{"compound": "Ti3CrB4", "space_group": "#47", "method": "r²SCAN", "bulk modulus B [GPa]": 216}
{"compound": "Ni2RhGa", "space_group": "#123", "method": "r²SCAN + SOC", "Ni orbital moment for magnetization along the c axis [μ_B]": 0.034, "Rh orbital moment for magnetization along the c axis [μ_B]": 0.019, "Ni orbital moment for magnetization along the a axis [μ_B]": 0.037}
{"compound": "BiSF", "space_group": "P3m1", "method": "r²SCAN+rVV10", "E_hull [meV per atom]": 73, "cohesive energy E_c [eV per atom]": 3.54, "calculated density [g cm⁻³]": 7.19, "formation energy with SOC [eV per atom]": -1.236}
{"compound": "CaTm2S4", "space_group": "#62", "method": "r²SCAN", "electron band mass [mₑ]": 0.47}
{"compound": "BiScS3", "space_group": "#62", "method": "an optimally tuned hybrid with spin-orbit coupling", "calculated energy gap [eV]": 2.08}
{"compound": "Sc2SnSiO7", "space_group": "#8", "method": "HLE16", "relative permittivity ε_r (electronic contribution, averaged over directions)": 3.403, "orientationally averaged refractive index in the long-wavelength limit": 1.845}
{"compound": "Mg2Ni2In", "space_group": "#71", "method": "r²SCAN", "CIELAB lightness L*": 78, "CIE 1976 a* coordinate": 2, "b*": 5, "chroma in the CIE L*a*b* colour space": 5}
{"compound": "La2CuAg", "space_group": "#31", "method": "r²SCAN", "CIELAB lightness L*": 81, "CIE 1976 a* coordinate": 1, "b*": 10, "chroma in the CIE L*a*b* colour space": 10}